Simulation summary

monoclinic K6Au2HgO [C2/m, no. 12]
functional: r2SCAN meta-GGA
nearest-neighbour K–O distance: 2.52 Å
nearest-neighbour Au–Hg distance: 2.83 Å

triclinic C17H12N2O [P-1, no. 2]
functional: r²SCAN+rVV10
nearest-neighbour C–H distance: 1.08 Å
nearest-neighbour C–N distance: 1.16 Å
nearest-neighbour C–O distance: 1.34 Å
first-neighbor distance r(C–C): 1.37 Å

hexagonal RbTlY2S4 [P-6m2, no. 187]
functional: r²SCAN+rVV10
nearest-neighbour Y–S distance: 2.75 Å
nearest-neighbour Tl–S distance: 3.22 Å
nearest-neighbour Rb–S distance: 3.29 Å

C6H8CdCl2N2 [P21/m]
functional: r²SCAN+rVV10
nearest-neighbour N–H distance: 1.02 Å
nearest-neighbour H–C distance: 1.08 Å
first-neighbor distance r(C–C): 1.39 Å
nearest-neighbour H–Cl distance: 2.34 Å
nearest-neighbour N–Cd distance: 2.38 Å
nearest-neighbour Cd–Cl distance: 2.62 Å

trigonal ThCuSnH [P-3m1, no. 164]
functional: r2SCAN meta-GGA
nearest-neighbour Cu–H distance: 1.65 Å
nearest-neighbour Th–H distance: 2.54 Å
nearest-neighbour Cu–Sn distance: 2.55 Å
nearest-neighbour Th–Sn distance: 3.20 Å

rhombohedral Li2RhGe2 [R-3m, no. 166]
functional: r2SCAN meta-GGA
nearest-neighbour Li–Ge distance: 2.57 Å
first-neighbor distance r(Li–Li): 2.57 Å
nearest-neighbour Rh–Ge distance: 2.57 Å

polarite (Pd2PbBi)
functional: r2SCAN meta-GGA
first-neighbor distance r(Pd–Pd): 2.85 Å
nearest-neighbour Pd–Bi distance: 2.87 Å
nearest-neighbour Pd–Pb distance: 2.88 Å

cubic Fr3RhH6 [Fm-3m, no. 225]
functional: r2SCAN meta-GGA
nearest-neighbour Rh–H distance: 1.67 Å
nearest-neighbour Fr–H distance: 2.97 Å

monoclinic C12H18IN [P21, no. 4]
functional: r²SCAN+rVV10
nearest-neighbour C–H distance: 1.08 Å
first-neighbor distance r(C–C): 1.38 Å
nearest-neighbour C–N distance: 1.49 Å
nearest-neighbour H–I distance: 2.84 Å

monoclinic Y6Si2Te3Se [C2/m, no. 12]
functional: r²SCAN+rVV10
nearest-neighbour Y–Si distance: 2.79 Å
nearest-neighbour Y–Se distance: 2.93 Å
nearest-neighbour Y–Te distance: 3.08 Å

tetragonal Ti2ZnIn [P4/mmm, no. 123]
functional: r2SCAN meta-GGA
nearest-neighbour Ti–Zn distance: 2.78 Å
first-neighbor distance r(In–In): 2.89 Å

hexagonal Hf6PdSn2 [P-62m, no. 189]
functional: r2SCAN meta-GGA
nearest-neighbour Hf–Pd distance: 2.68 Å
nearest-neighbour Hf–Sn distance: 2.99 Å

tetragonal CoSb2O4 [P42/m, no. 84]
functional: r²SCAN+U
nearest-neighbour Sb–O distance: 1.94 Å
nearest-neighbour Co–O distance: 2.07 Å

orthorhombic ordered ZnIn0.5Ga2.5 [Immm, no. 71]
functional: r2SCAN meta-GGA
nearest-neighbour Zn–Ga distance: 2.53 Å
nearest-neighbour Zn–In distance: 3.04 Å

K3SbSe3 [P213]
functional: r²SCAN+rVV10
nearest-neighbour Sb–Se distance: 2.58 Å
nearest-neighbour K–Se distance: 3.24 Å

trigonal CsSmMnBr6 [P312, no. 149]
functional: r²SCAN+U+rVV10
nearest-neighbour Mn–Br distance: 2.70 Å
nearest-neighbour Sm–Br distance: 2.85 Å
nearest-neighbour Cs–Br distance: 3.56 Å